Computed values

Ba2O3Pt (space group Immm, #71); r2SCAN + SOC (remark: The undoped crystal's own electrons and holes change the coefficient by 10 μV/K or more up to 10¹⁸ per cm³ at 300 K, up to 10²⁰ at 600 K and up to 10²⁰ at 900 K, and the second set's often at heavier doping and lower temperature too. Those values, of which some even have their sign reversed, hang on the gap, and on giving electrons and holes the same relaxation time. r2SCAN usually makes a gap too narrow. HSE06 gives these bands a gap of 1.71 eV); thermopower S (undoped, c direction, 300 K): -716 μV K⁻¹; thermopower S (undoped, c direction, 600 K): -414 μV K⁻¹; thermopower S (undoped, c direction, 900 K): -295 μV K⁻¹
As2La6S3Te (space group C2/m, #12); r2SCAN+rVV10; imaginary part of the dielectric constant due to interband transitions at 3 eV: 5.0; imaginary part of the dielectric constant due to interband transitions at 5 eV: 7.0